DFT results

Pd4Zn3Al2 (C2/m) was studied in DFT (r2SCAN), where its energy above the convex hull equals 38 meV/atom, its energy of cohesion equals 3.77 eV per atom, its DOS at EF equals 0.26 per eV per atom, its bare electronic specific heat coefficient γ equals 5.58 mJ/(mol K²) and its density ρ equals 8.84 g cm⁻³.
Within DFT (r2SCAN), Ca3MgSn12 (P4/mmm) is found to have an energy above the convex hull of 92 meV/atom, an energy of cohesion of 3.18 eV per atom, a DOS at EF of 0.33 per eV per atom, a bare electronic specific heat coefficient γ of 12.5 mJ/(mol K²), a density ρ of 6.18 g cm⁻³ and a heat of formation with spin-orbit effects included of -0.238 eV per atom.
Within DFT (r2SCAN), Sc3CrC4 (Immm) is found to have an energy above the convex hull of 0.0 meV/atom, an energy of cohesion of 6.31 eV per atom, a DOS at EF of 0.07 per eV per atom, a bare electronic specific heat coefficient γ of 1.36 mJ/(mol K²) and a density ρ of 4.22 g cm⁻³.
Within DFT (r2SCAN), YIr2GaSi (P4/nmm) is found to have an energy above the convex hull of 0.0 meV/atom, an energy of cohesion of 6.22 eV per atom, a DOS at EF of 0.54 per eV per atom, a bare electronic specific heat coefficient γ of 6.35 mJ/(mol K²), a density ρ of 11.09 g cm⁻³ and a heat of formation with spin-orbit effects included of -1.028 eV per atom.
Within DFT (r2SCAN), Ba4Au9Al13 (P-6m2) is found to have an energy above the convex hull of 19 meV/atom, an energy of cohesion of 3.89 eV per atom, a DOS at EF of 0.39 per eV per atom, a bare electronic specific heat coefficient γ of 23.9 mJ/(mol K²), a density ρ of 8.15 g cm⁻³ and a heat of formation with spin-orbit effects included of -0.626 eV per atom.
Sr3PtGa3Ge2 (P-62m) was studied in DFT (r2SCAN), where its energy above the convex hull equals 127 meV/atom, its energy of cohesion equals 3.67 eV per atom, its DOS at EF equals 0.36 per eV per atom, its bare electronic specific heat coefficient γ equals 7.56 mJ/(mol K²), its density ρ equals 6.57 g cm⁻³ and its heat of formation with spin-orbit effects included equals -0.631 eV per atom.
Within r2SCAN+rVV10, Ag2CuAsSe4 (I-4) is found to have an energy above the convex hull of 35 meV/atom, an energy of cohesion of 3.15 eV per atom, a DOS at EF of 0.01 per eV per atom, a bare electronic specific heat coefficient γ of 0.16 mJ/(mol K²) and a density ρ of 5.82 g cm⁻³.
EuTh4As5 (C2/m) was studied in r2SCAN+rVV10, where its energy above the convex hull equals 3 meV/atom, its energy of cohesion equals 5.94 eV per atom, its DOS at EF equals 0.51 per eV per atom, its bare electronic specific heat coefficient γ equals 11.9 mJ/(mol K²), its density ρ equals 8.91 g cm⁻³ and its heat of formation with spin-orbit effects included equals -1.632 eV per atom.